DFT results

La2AuTe [Cmcm] / r²SCAN+rVV10 / states at the Fermi level per eV per atom of its element (La 5d): 0.95 / states at the Fermi level per eV per atom of its element (La 4f): 0.14 / states at the Fermi level per eV per atom of its element (Au 5d): 0.071 / states at the Fermi level per eV per atom of its element (Te 5s): 0.009 / states at the Fermi level per eV per atom of its element (Te 5p): 0.11
Ca2TaPt3Si4 [P-4m2] / DFT-r2SCAN / states at the Fermi level per eV per atom of its element (Ca 3d): 0.26 / states at the Fermi level per eV per atom of its element (Ta 5d): 0.89 / states at the Fermi level per eV per atom of its element (Pt 5d): 0.26 / states at the Fermi level per eV per atom of its element (Si 3p): 0.31
Ti2Zn3Ga3 [Pmmm] / DFT-r2SCAN / states at the Fermi level per eV per atom of its element (Ti 3d): 0.81 / states at the Fermi level per eV per atom of its element (Zn 3d): 0.010 / states at the Fermi level per eV per atom of its element (Ga 4s): 0.010 / states at the Fermi level per eV per atom of its element (Ga 4p): 0.12
SrMg3Si3 [Cmcm] / DFT-r2SCAN / states at the Fermi level per eV per atom of its element (Sr 4d): 0.19 / states at the Fermi level per eV per atom of its element (Si 3p): 0.11
La6Ge2TeSe3 [C2/m] / r²SCAN+rVV10 / states at the Fermi level per eV per atom of its element (La 5d): 0.52 / states at the Fermi level per eV per atom of its element (La 4f): 0.076 / states at the Fermi level per eV per atom of its element (Ge 4s): 0.001 / states at the Fermi level per eV per atom of its element (Ge 4p): 0.12 / states at the Fermi level per eV per atom of its element (Te 5s): 0.001 / states at the Fermi level per eV per atom of its element (Te 5p): 0.060
YZn5 [P63/mmc] / DFT-r2SCAN / states at the Fermi level per eV per atom of its element (Y 4d): 0.74 / states at the Fermi level per eV per atom of its element (Zn 3d): 0.006
ScFeIn5 [P4/mmm] / DFT-r2SCAN / states at the Fermi level per eV per atom of its element (Sc 3d): 0.50 / states at the Fermi level per eV per atom of its element (Fe 3d): 0.68 / states at the Fermi level per eV per atom of its element (In 5s): 0.036 / states at the Fermi level per eV per atom of its element (In 5p): 0.16
SrPtCuSb2 [P4/nmm] / DFT-r2SCAN / states at the Fermi level per eV per atom of its element (Sr 4d): 0.17 / states at the Fermi level per eV per atom of its element (Pt 5d): 0.25 / states at the Fermi level per eV per atom of its element (Cu 3d): 0.10 / states at the Fermi level per eV per atom of its element (Sb 5s): 0.030 / states at the Fermi level per eV per atom of its element (Sb 5p): 0.34
BaSrPtZn [R3m] / r²SCAN+rVV10 / states at the Fermi level per eV per atom of its element (Ba 5d): 0.60 / states at the Fermi level per eV per atom of its element (Sr 4d): 0.52 / states at the Fermi level per eV per atom of its element (Pt 5d): 0.15 / states at the Fermi level per eV per atom of its element (Zn 3d): 0.006
NiAs-type iron mononitride / DFT-r2SCAN / states at the Fermi level per eV per atom of its element (Fe 3d): 0.38 / states at the Fermi level per eV per atom of its element (N 2p): 0.13
CaAu6In2 [C2/m] / DFT-r2SCAN / states at the Fermi level per eV per atom of its element (Ca 3d): 0.24 / states at the Fermi level per eV per atom of its element (Au 5d): 0.053 / states at the Fermi level per eV per atom of its element (In 5s): 0.11 / states at the Fermi level per eV per atom of its element (In 5p): 0.29
Ca2Ir2Al [C2/c] / DFT-r2SCAN / states at the Fermi level per eV per atom of its element (Ca 3d): 0.17 / states at the Fermi level per eV per atom of its element (Ir 5d): 0.55 / states at the Fermi level per eV per atom of its element (Al 3p): 0.40
GaAl11 [P6/mmm] / DFT-r2SCAN / states at the Fermi level per eV per atom of its element (Ga 4s): 0.12 / states at the Fermi level per eV per atom of its element (Ga 4p): 0.26 / states at the Fermi level per eV per atom of its element (Al 3p): 0.26
FePd2Cu5 [Pbam] / DFT-r2SCAN / states at the Fermi level per eV per atom of its element (Fe 3d): 1.33 / states at the Fermi level per eV per atom of its element (Pd 4d): 0.19 / states at the Fermi level per eV per atom of its element (Cu 3d): 0.12
Sr2Zn2In3 [Cmcm] / DFT-r2SCAN / states at the Fermi level per eV per atom of its element (Sr 4d): 0.61 / states at the Fermi level per eV per atom of its element (Zn 3d): 0.009 / states at the Fermi level per eV per atom of its element (In 5s): 0.022 / states at the Fermi level per eV per atom of its element (In 5p): 0.72
LuRhIn5 [P4/mmm] / DFT-r2SCAN / states at the Fermi level per eV per atom of its element (Lu 5d): 0.42 / states at the Fermi level per eV per atom of its element (Lu 4f): 0.002 / states at the Fermi level per eV per atom of its element (Rh 4d): 0.35 / states at the Fermi level per eV per atom of its element (In 5s): 0.051 / states at the Fermi level per eV per atom of its element (In 5p): 0.21
RhPt2Zn [P4/mmm] / DFT-r2SCAN / states at the Fermi level per eV per atom of its element (Rh 4d): 1.07 / states at the Fermi level per eV per atom of its element (Pt 5d): 0.44 / states at the Fermi level per eV per atom of its element (Zn 3d): 0.012
La2NiTiS5 [Cmc21] / DFT-r2SCAN / states at the Fermi level per eV per atom of its element (La 5d): 0.007 / states at the Fermi level per eV per atom of its element (La 4f): 0.004 / states at the Fermi level per eV per atom of its element (Ni 3d): 0.15 / states at the Fermi level per eV per atom of its element (Ti 3d): 0.085 / states at the Fermi level per eV per atom of its element (S 3p): 0.013
Mg3Cu4Ge2 [P-62m] / DFT-r2SCAN / states at the Fermi level per eV per atom of its element (Cu 3d): 0.12 / states at the Fermi level per eV per atom of its element (Ge 4s): 0.028 / states at the Fermi level per eV per atom of its element (Ge 4p): 0.78
TbCo3Ga2 [P6/mmm] / DFT-r2SCAN / states at the Fermi level per eV per atom of its element (Tb 5d): 0.37 / states at the Fermi level per eV per atom of its element (Co 3d): 0.72 / states at the Fermi level per eV per atom of its element (Ga 4s): 0.020 / states at the Fermi level per eV per atom of its element (Ga 4p): 0.24
CuNiSe4 [P21/c] / DFT-r2SCAN / states at the Fermi level per eV per atom of its element (Cu 3d): 0.42 / states at the Fermi level per eV per atom of its element (Ni 3d): 0.23 / states at the Fermi level per eV per atom of its element (Se 4p): 0.33
CaPdP [P-6m2] / DFT-r2SCAN / states at the Fermi level per eV per atom of its element (Ca 3d): 0.22 / states at the Fermi level per eV per atom of its element (Pd 4d): 0.42 / states at the Fermi level per eV per atom of its element (P 3p): 0.67
Ca3RuN3 [P63/m] / DFT-r2SCAN / states at the Fermi level per eV per atom of its element (Ca 3d): 0.14 / states at the Fermi level per eV per atom of its element (Ru 4d): 0.46 / states at the Fermi level per eV per atom of its element (N 2p): 0.12
Er2Pd2In [P4/mbm] / DFT-r2SCAN / states at the Fermi level per eV per atom of its element (Er 5d): 0.55 / states at the Fermi level per eV per atom of its element (Pd 4d): 0.11 / states at the Fermi level per eV per atom of its element (In 5s): 0.035 / states at the Fermi level per eV per atom of its element (In 5p): 0.55
Sc8Si3Te4S [R-3m] / DFT-r2SCAN / states at the Fermi level per eV per atom of its element (Sc 3d): 0.56 / states at the Fermi level per eV per atom of its element (Si 3p): 0.071 / states at the Fermi level per eV per atom of its element (Te 5s): 0.001 / states at the Fermi level per eV per atom of its element (Te 5p): 0.062 / states at the Fermi level per eV per atom of its element (S 3p): 0.028
Ti4CrZn3 [P4/mmm] / DFT-r2SCAN / states at the Fermi level per eV per atom of its element (Ti 3d): 0.64 / states at the Fermi level per eV per atom of its element (Cr 3d): 0.88 / states at the Fermi level per eV per atom of its element (Zn 3d): 0.009
CsMo3Te3 [P63/m] / r²SCAN+rVV10 / states at the Fermi level per eV per atom of its element (Mo 4d): 0.23 / states at the Fermi level per eV per atom of its element (Te 5s): 0.001 / states at the Fermi level per eV per atom of its element (Te 5p): 0.043
Zr8Mn [I4/mmm] / DFT-r2SCAN / states at the Fermi level per eV per atom of its element (Zr 4d): 1.15 / states at the Fermi level per eV per atom of its element (Mn 3d): 0.37
TiNbCu2Si4 [P4mm] / DFT-r2SCAN / states at the Fermi level per eV per atom of its element (Ti 3d): 0.49 / states at the Fermi level per eV per atom of its element (Nb 4d): 0.39 / states at the Fermi level per eV per atom of its element (Cu 3d): 0.045 / states at the Fermi level per eV per atom of its element (Si 3p): 0.091
ordered La3Mg0.5Zn0.5 [I4/mmm] / DFT-r2SCAN / states at the Fermi level per eV per atom of its element (La 5d): 0.75 / states at the Fermi level per eV per atom of its element (La 4f): 0.086 / states at the Fermi level per eV per atom of its element (Zn 3d): 0.010
Mn2NiAl [I-4m2] / DFT-r2SCAN / states at the Fermi level per eV per atom of its element (Mn 3d): 0.35 / states at the Fermi level per eV per atom of its element (Ni 3d): 0.40 / states at the Fermi level per eV per atom of its element (Al 3p): 0.18
Sr2Pd5Si3 [Ibam] / DFT-r2SCAN / states at the Fermi level per eV per atom of its element (Sr 4d): 0.35 / states at the Fermi level per eV per atom of its element (Pd 4d): 0.24 / states at the Fermi level per eV per atom of its element (Si 3p): 0.53